Simulation summary

| crystal | symmetry | lab value | theory | formation energy from the elements [eV atom⁻¹] |
|---|---|---|---|---|
| ilmenite-type TaLiO₃ | - | TaLiO3 (hexagonal, R3c): formation enthalpy = -1419.2 kJ/mol, or -2.9418 eV/atom (298 K) | PBE0 | -2.77 |
| Sn2Ge2Sb5 | P6/mmm | - | r2SCAN+rVV10 | 0.24 |